Calculated properties

rev-vdW-DF2 predicts that ZrRh₂Li (P4/mmm, #123) has a calculated bandgap of 0.00 eV. r²SCAN gives Ca₂Y₆SbSe₇(10-11) surface (P6₃/mmc, #194) an E_surf of 0.95 J m⁻². HSE predicts that Y₃AlN (Pm-3m, #221) (remark: doubtful: it includes the strain energy of another functional's geometry) has a formation energy from the elements of -1.06 eV atom⁻¹. HSE gives O 1s core-level photoemission in keatite (silica) a VBM-referenced binding energy (BE) of 527.93 eV. r²SCAN+rVV10 gives Rb₄Ce₃ScSe₈ (R-3m, #166) an EFG Vzz (Sc) of 0.29 ×10²¹ V/m², an asymmetry parameter of the electric field gradient at Sc of 0.00, a magnitude of e²qQ/h at the Sc site of 1.57 MHz and a highest nuclear quadrupole resonance frequency of scandium of 0.336 MHz. r²SCAN gives AgGaAl₄ (P2/c, #13) a real part of the relative permittivity at 633 nm of -48 and an ε2 at 633 nm of 32. r²SCAN+rVV10 gives C9H6FNO3S (P-1) a bulk modulus B of 14 GPa. r²SCAN gives CsAu(NH₃) (C2/c, #15) an electron effective mass m* along a direction tilted 3° from the reciprocal axis a* of 0.54 m_0, an electron effective mass along the b axis of 0.62 m_0 and an electron effective mass at 3° from the c axis of 0.77 m_0. HSE06+SOC gives conduction-band electrons in thallium carbonate (Tl₂CO₃) (C2/m, #12) a thermoelectric power at 600 K and a carrier density of 1e+18 cm⁻³ of -587 μV K⁻¹, a thermoelectric power at 600 K and a carrier density of 1e+19 cm⁻³ of -390 μV K⁻¹, a thermoelectric power at 600 K and a carrier density of 1e+20 cm⁻³ of -203 μV K⁻¹ and a thermoelectric power at 600 K and a carrier density of 1e+21 cm⁻³ of -76 μV K⁻¹. the study of a defect in DD-RSH-CAM (with r²SCAN's lattice and size correction) gives O vacancy in Ba3Si6O9N4 (P3) a defect acceptor level above the VBM (DD-RSH-CAM) of 6.70 eV, a DD-RSH-CAM energy separation between the deepest defect level and the nearer of the VBM and CBM of 3.52 eV and a donor ionization energy of the anion vacancy relative to the conduction band edge from DD-RSH-CAM of 4.23 eV. PET-OMat-S (machine-learned potential) gives Y₂ZnC (P6₃/mmc, #194) (remark: without LO-TO splitting) a highest-frequency Γ mode without LO–TO splitting of 375 cm^-1. r²SCAN predicts that DyAgSe₂ (P2₁2₁2₁, #19) (remark: signs depend on the cell's orientation) has a piezoelectric constant e14 of 0.05 C m⁻², a piezoelectric constant e25 of -0.04 C m⁻² and a piezoelectric constant e36 of -0.11 C m⁻². r²SCAN+rVV10 gives Cu₂ZnSnTe₃Se (Cm, #8) an average phonon frequency of the Cu atoms of 126 cm^-1, an average phonon frequency of the Zn atoms of 136 cm^-1, an average phonon frequency of the Sn atoms of 130 cm^-1, an average phonon frequency of the Te atoms of 117 cm^-1 and an average phonon frequency of the Se atoms of 152 cm^-1. r²SCAN predicts that SiGeO4 (P1) (at 4 GPa) has a lowest q = 0 optical phonon frequency ν_opt (minus sign if imaginary) of 80.26 cm^-1. r²SCAN gives La₃Mg₂Au₃Al (Amm2, #38) (remark: metallic, and in good metals electrons carry most of the heat) a B/G of 2.83, a vl of 3.49 km s⁻¹, a vt of 1.71 km s⁻¹, an average acoustic velocity of 1.92 km s⁻¹, a Debye temperature of 196 K and a minimum phonon thermal conductivity of 0.45 W m-1 K-1. r²SCAN gives ZrCuGeAs(100) surface (P4/nmm, #129) (ZrCuGeAs-terminated, with ZrCuGeAs beneath) a work function Φ of 4.49 eV. r²SCAN+U predicts that Mn₃WO₆ (R3, #146) (remark: without LO-TO splitting) has a highest-frequency Γ mode without LO–TO splitting of 769 cm^-1. HSE predicts that B on Si's site next to Ga on Si's site in diamond cubic Si (Fd-3m) has an acceptor ionization energy (0/-) of 0.22 eV, a transition level ε(0/-) measured down from the CBM of 0.92 eV, a transition level ε(-/2-) measured from the VBM of 0.40 eV and a transition level ε(-/2-) measured down from the CBM of 0.75 eV. GGA-PBEsol gives SnGeSeTe (P4mm, #99) (at 3 gigapascals) a lowest q = 0 optical phonon frequency ν_opt (minus sign if imaginary) of 38.25 cm^-1. PET-OMat-S (machine-learned potential) gives Hg₄SSeTe₂ (Amm2, #38) a lowest q = 0 optical phonon frequency ν_opt (minus sign if imaginary) of 16.63 cm^-1. r²SCAN gives B19 MoIr (Pmma, #51) a total magnetic moment per atom of 0.00 Bohr magnetons per atom. r²SCAN+rVV10 gives Tl₃LaAc₂Te₆ (C2/m, #12) a tellurium 5p band centre (filled states only, valence band top at zero) of -1.96 eV. r²SCAN gives EuPtSn (Pnma, #62) a ⟨V_Bader⟩(Eu) of 19.6 Å³, a ⟨V_Bader⟩(Pt) of 27.8 Å³ and a ⟨V_Bader⟩(Sn) of 22.6 Å³. HSE predicts that Zn₄MnS₅(11-4) surface (Cm, #8) (Zn₄MnS₅-terminated, with Zn₄MnS₅ beneath, from the bulk band edges) has a surface ionization energy of 6.69 eV.